Simulation summary

LiMgGa (space group P-62m); r²SCAN; solar absorptivity of a planar surface 31 %; localized surface plasmon resonance quality factor −ε1/ε2 at 300 nm 1.75; 300 nm reflectivity 74 %; visible light transmittance of a film 10 nm thick 18 %; absolute reflectance anisotropy between polarizations at 300 nm 5 points; middle principal plasma frequency normalised by the highest 0.70
Cs2Au3Hg (space group Pmma); r2SCAN+rVV10; solar absorptivity of a planar surface 58 %; localized surface plasmon resonance quality factor −ε1/ε2 at 1064 nm 0.00; 1064 nm reflectivity 36 %; visible light transmittance of a film 10 nm thick 34 %; absolute reflectance anisotropy between polarizations at 1064 nm 8 points
KIn2Sn2 (space group I4/mmm); r²SCAN; solar absorptivity of a planar surface 41 %; localized surface plasmon resonance quality factor −ε1/ε2 at 555 nm 0.00; 555 nm reflectivity 42 %; visible light transmittance of a film 10 nm thick 28 %; absolute reflectance anisotropy between polarizations at 555 nm 21 points; middle principal plasma frequency normalised by the highest 1
CuSb2 (space group Pa-3); r²SCAN; solar absorptivity of a planar surface 28 %; localized surface plasmon resonance quality factor −ε1/ε2 at 633 nm 0.65; 633 nm reflectivity 75 %; visible light transmittance of a film 10 nm thick 13 %; absolute reflectance anisotropy between polarizations at 633 nm 0 points; average interband ε2 from 800 to 2500 nm 55.4
PbSc2Zr2O6 (space group I4/mmm); r²SCAN; solar absorptivity of a planar surface 58 %; visible light transmittance of a film 200 nm thick 6 %
Pt2PdSi (space group Cmcm); r²SCAN; solar absorptivity of a planar surface 39 %; localized surface plasmon resonance quality factor −ε1/ε2 at 633 nm 0.20; 633 nm reflectivity 58 %; visible light transmittance of a film 10 nm thick 26 %; absolute reflectance anisotropy between polarizations at 633 nm 11 points; average interband ε2 from 800 to 2500 nm 30.2
Y2Ni2In (space group Cmmm); r²SCAN; solar absorptivity of a planar surface 41 %; localized surface plasmon resonance quality factor −ε1/ε2 at 300 nm 0.36; 300 nm reflectivity 50 %; visible light transmittance of a film 10 nm thick 30 %
LiGe (space group P2/m); r²SCAN; solar absorptivity of a planar surface 29 %; localized surface plasmon resonance quality factor −ε1/ε2 at 633 nm 1.21; 633 nm reflectivity 67 %; visible light transmittance of a film 10 nm thick 29 %; absolute reflectance anisotropy between polarizations at 633 nm 54 points; middle principal plasma frequency normalised by the highest 0.81
PtInGa (space group F-43m); r²SCAN; solar absorptivity of a planar surface 24 %; localized surface plasmon resonance quality factor −ε1/ε2 at 633 nm 2.15; 633 nm reflectivity 80 %; visible light transmittance of a film 10 nm thick 51 %
Ca2PtCd (space group Fm-3m); r²SCAN; solar absorptivity of a planar surface 32 %; localized surface plasmon resonance quality factor −ε1/ε2 at 633 nm 0.58; 633 nm reflectivity 53 %; visible light transmittance of a film 10 nm thick 51 %; absolute reflectance anisotropy between polarizations at 633 nm 0 points; middle principal plasma frequency normalised by the highest 1
KPt2P2 (space group I4/mmm); r²SCAN; solar absorptivity of a planar surface 50 %; localized surface plasmon resonance quality factor −ε1/ε2 at 633 nm 0.00; 633 nm reflectivity 31 %; T_vis (10 nm film) 56 %
Li2PtGe (space group F-43m); r²SCAN; solar absorptivity of a planar surface 22 %; localized surface plasmon resonance quality factor −ε1/ε2 at 633 nm 3.87; 633 nm reflectivity 88 %; visible light transmittance of a film 10 nm thick 63 %; absolute reflectance anisotropy between polarizations at 633 nm 0 points; middle principal plasma frequency normalised by the highest 1
TlGeH (space group P-3m1); r2SCAN+rVV10; solar absorptivity of a planar surface 53 %; localized surface plasmon resonance quality factor −ε1/ε2 at 633 nm 0.00; 633 nm reflectivity 38 %; visible light transmittance of a film 10 nm thick 53 %; absolute reflectance anisotropy between polarizations at 633 nm 8 points
MoS4 (molybdenum tetrasulfide) (space group R-3); r²SCAN; solar absorptivity of a planar surface 69 %; visible light transmittance of a film 200 nm thick 3 %; middle principal plasma frequency normalised by the highest 1; 555 nm reflectivity 16 %; localized surface plasmon resonance quality factor −ε1/ε2 at 555 nm 0.00; absolute reflectance anisotropy between polarizations at 555 nm 2 points
ZrVP (space group Pnma); r²SCAN; solar absorptivity of a planar surface 43 %; localized surface plasmon resonance quality factor −ε1/ε2 at 633 nm 0.00; 633 nm reflectivity 54 %; absolute reflectance anisotropy between polarizations at 633 nm 3 points; middle principal plasma frequency normalised by the highest 0.98
BaBi3 (space group Pm-3m); r2SCAN+rVV10; solar absorptivity of a planar surface 25 %; localized surface plasmon resonance quality factor −ε1/ε2 at 800 nm 1.15